Computed values

r²SCAN+DMFT at 600 K with a fixed double counting predicts that V2GeN [P6_3/mmc, #194] has a magnetic-ion PDOS normalized to the total DOS at the poorer DMFT gap edge (0 when the gap is absent or determined by a wide band) of 0.00 % and an electronic heat capacity coefficient by DMFT of 11.96 mJ/(mol K²).
r²SCAN+DMFT at 600 K with a fixed double counting gives CoGe [P2_1/c, #14] (double counting: fixed, bands: r2scan, kelvin: 600) a magnetic-ion PDOS normalized to the total DOS at the poorer DMFT gap edge (0 when the gap is absent or determined by a wide band) of 0.00 % and an electronic heat capacity coefficient by DMFT of 0.8 mJ/(mol K²).
PBEsol+DMFT at 600 K with a fixed double counting gives Sr2Ni8P [Amm2] a magnetic-ion PDOS normalized to the total DOS at the poorer DMFT gap edge (0 when the gap is absent or determined by a wide band) of 0.00 % and an electronic heat capacity coefficient by DMFT of 57 mJ/(mol K²).
In experiments on V2CAs (P63/mmc), the Sommerfeld coefficient is 11.68 mJ/(mol K²) (MAX phase, low-temperature heat capacity). r²SCAN+DMFT at 600 K with a fixed double counting predicts that V2CAs MAX phase has a magnetic-ion PDOS normalized to the total DOS at the poorer DMFT gap edge (0 when the gap is absent or determined by a wide band) of 0.00 % and an electronic heat capacity coefficient by DMFT of 7.68 mJ/(mol K²).
PBEsol+DMFT at 600 K with a fixed double counting predicts that Fe2Co2Al7 [C2/m] has a magnetic-ion PDOS normalized to the total DOS at the poorer DMFT gap edge (0 when the gap is absent or determined by a wide band) of 0.00 % and an electronic heat capacity coefficient by DMFT of 40.0 mJ/(mol K²).
PBEsol+DMFT at 600 K with a fixed double counting gives ThNi5P2 [Immm, #71] a magnetic-ion PDOS normalized to the total DOS at the poorer DMFT gap edge (0 when the gap is absent or determined by a wide band) of 0.00 % and an electronic heat capacity coefficient by DMFT of 19.36 mJ/(mol K²).
PBEsol+DMFT at 600 K with a fixed double counting predicts that ZnTi5N6 [C2/m, #12] has a magnetic-ion PDOS normalized to the total DOS at the poorer DMFT gap edge (0 when the gap is absent or determined by a wide band) of 0.00 % and an electronic heat capacity coefficient by DMFT of 12.8 mJ/(mol K²).
r²SCAN+DMFT at 600 K with a fixed double counting gives Cr3Mn2 [P-42_1m, #113] a magnetic-ion PDOS normalized to the total DOS at the poorer DMFT gap edge (0 when the gap is absent or determined by a wide band) of 0.00 % and an electronic heat capacity coefficient by DMFT of 43.0 mJ/(mol K²).
PBEsol+DMFT at 600 K with a fixed double counting gives LiTi3Te6 [P-3m1, #164] a magnetic-ion PDOS normalized to the total DOS at the poorer DMFT gap edge (0 when the gap is absent or determined by a wide band) of 0.00 % and an electronic heat capacity coefficient by DMFT of 17 mJ/(mol K²).
r²SCAN+DMFT at 600 K with a fixed double counting gives Mn3CoNiB5 [Cmcm, #63] (double counting: fixed, bands: r2scan, kelvin: 600) a magnetic-ion PDOS normalized to the total DOS at the poorer DMFT gap edge (0 when the gap is absent or determined by a wide band) of 0.00 % and an electronic heat capacity coefficient by DMFT of 46 mJ/(mol K²).
r²SCAN+DMFT at 600 K with a fixed double counting gives Ti2CdC [P6_3/mmc, #194] a magnetic-ion PDOS normalized to the total DOS at the poorer DMFT gap edge (0 when the gap is absent or determined by a wide band) of 0.00 % and an electronic heat capacity coefficient by DMFT of 4.56 mJ/(mol K²).
PBEsol+DMFT at 600 K with a fixed double counting predicts that Sr2NiRh2 [Cmce, #64] (double counting: fixed, bands: pbesol, kelvin: 600) has a magnetic-ion PDOS normalized to the total DOS at the poorer DMFT gap edge (0 when the gap is absent or determined by a wide band) of 0.00 % and an electronic heat capacity coefficient by DMFT of 25.35 mJ/(mol K²).
PBEsol+DMFT at 600 K with a fixed double counting gives Y2V2Ge2C [I4/mmm, #139] (double counting: fixed, bands: pbesol, kelvin: 600) a magnetic-ion PDOS normalized to the total DOS at the poorer DMFT gap edge (0 when the gap is absent or determined by a wide band) of 0.00 % and an electronic heat capacity coefficient by DMFT of 15.4 mJ/(mol K²).
r²SCAN+DMFT at 600 K with a fixed double counting predicts that δ-Ni2Al3 has a magnetic-ion PDOS normalized to the total DOS at the poorer DMFT gap edge (0 when the gap is absent or determined by a wide band) of 0.00 % and an electronic heat capacity coefficient by DMFT of 3.10 mJ/(mol K²).
PBEsol+DMFT at 600 K with a fixed double counting gives Zr2CoSi2 [C2/m, #12] a magnetic-ion PDOS normalized to the total DOS at the poorer DMFT gap edge (0 when the gap is absent or determined by a wide band) of 0.00 % and an electronic heat capacity coefficient by DMFT of 9.75 mJ/(mol K²).
PBEsol+DMFT at 600 K with a fixed double counting predicts that Ni2Al2Si [P3m1, #156] (double counting: fixed, bands: pbesol, kelvin: 600) has a magnetic-ion PDOS normalized to the total DOS at the poorer DMFT gap edge (0 when the gap is absent or determined by a wide band) of 0.00 % and an electronic heat capacity coefficient by DMFT of 2.5 mJ/(mol K²).